DFT results

crystal  symmetry  functional  result
CoNi  P4/nmm  DFT (PBEsol)  cell volume V (4 atoms) 41.51 Å³
LiNdCu2P2  P-3m1  DFT (r2SCAN)  volume of the conventional unit cell (Z = 1) 94.02 Å³
AgAlSnTe4  I-4  PBEsol+D3(BJ)  unit-cell volume (14 atoms) 425.2 Å³
intermetallic TiIrPtNi  No. 47  MACE-MPA-0 (machine-learned potential)  unit cell volume 56.02 Å³; number of atoms in the cell 4; volume per atom 14.00 Å³
scandium rhodium phosphide ScRhP  No. 129  DFT (r2SCAN)  cell volume V (6 atoms) 93.84 Å³
CoTi2Ta3O12  Cmmm  DFT (r2SCAN)  volume of the unit cell 401.0 Å³; number of formula units Z 2
beryllium copper gallium selenide BeCuGaSe3  No. 8  DFT (r2SCAN)  unit cell volume 242.5 Å³; number of atoms in the cell 12
intermetallic ScHfZr3  No. 8  DFT (r2SCAN)  unit-cell volume (10 atoms) 232.2 Å³
MnFePtAl  F-43m  MACE-MPA-0 (machine-learned potential)  conventional cell volume 216.7 Å³; number of formula units Z 4
cesium rubidium strontium arsenide CsRbSr2As2  No. 99  r2SCAN+rVV10  cell volume (6 atoms) 238.1 Å³
cesium thorium fluoride Cs2ThF6  No. 139  hybrid DFT (HSE06)  unit cell volume 606.6 Å³; number of atoms in the cell 18
Ba11Ta4V4O31  R-3m  DFT (r2SCAN)  volume of the conventional unit cell (hexagonal axes) 2278 Å³; number of formula units Z 3